{"compound": "1T-Li2NiO2", "system": "face: (0 0 1)", "method": "r2SCAN, with faces that a learned potential relaxed and DFT didn't", "5 nm particle formation energy from slabs optimized with a machine learning potential rather than DFT [eV/atom]": -1.591}